Computed values

At the r²SCAN level, defect chalcopyrite HgAl2Se4 [I-4] (remark: signs depend on the cell's orientation) shows an electro-optic coefficient r41 of -5.48 pm/V, an electro-optic coefficient r63 of -5.02 pm/V, an electro-optic coefficient r51 of 1.07 pm/V and an electro-optic coefficient r13 of 0.72 pm/V. According to r²SCAN, MgGeS₃O₁₂ [R3c] (remark: signs depend on the cell's orientation) has an electro-optic coefficient r33 of -0.54 pm/V, an electro-optic coefficient r51 of -0.52 pm/V, an electro-optic coefficient r22 of -0.21 pm/V and an electro-optic coefficient r13 of 0.07 pm/V. According to r²SCAN, soluble anhydrite (CaSO₄) [P6₂22] (remark: signs depend on the cell's orientation) has an electro-optic coefficient r41 of 0.14 pm/V. According to r2SCAN and r2SCAN+rVV10, BaAg2GeTeS3 [P1] (remark: signs depend on the cell's orientation) has an electro-optic coefficient r53 of -8.11 pm/V, an electro-optic coefficient r43 of -6.16 pm/V, an electro-optic coefficient r13 of 5.29 pm/V, an electro-optic coefficient r23 of -3.40 pm/V, an electro-optic coefficient r62 of -3.38 pm/V and an electro-optic coefficient r33 of 3.19 pm/V. According to r²SCAN, Pb5Zr4TiO15 [Cm] (remark: signs depend on the cell's orientation) has an electro-optic coefficient r11 of 9.91 pm/V, an electro-optic coefficient r53 of 7.04 pm/V, an electro-optic coefficient r33 of -6.88 pm/V, an electro-optic coefficient r42 of -5.28 pm/V, an electro-optic coefficient r23 of -4.99 pm/V and an electro-optic coefficient r31 of 3.55 pm/V. According to r²SCAN, MgScO₄B [Pmc2₁] (remark: signs depend on the cell's orientation) has an electro-optic coefficient r33 of -2.21 pm/V, an electro-optic coefficient r51 of 0.98 pm/V, an electro-optic coefficient r42 of -0.87 pm/V, an electro-optic coefficient r13 of 0.81 pm/V and an electro-optic coefficient r23 of -0.21 pm/V. According to r²SCAN, NbAlO₄ [Pnc2] (remark: signs depend on the cell's orientation) has an electro-optic coefficient r33 of 5.31 pm/V, an electro-optic coefficient r51 of 3.12 pm/V, an electro-optic coefficient r42 of 1.84 pm/V, an electro-optic coefficient r13 of 1.53 pm/V and an electro-optic coefficient r23 of 1.32 pm/V. At the r²SCAN level, Rb2TiF6 [P63mc] (remark: signs depend on the cell's orientation) shows an electro-optic coefficient r13 of -0.75 pm/V, an electro-optic coefficient r33 of -0.49 pm/V and an electro-optic coefficient r51 of 0.00 pm/V.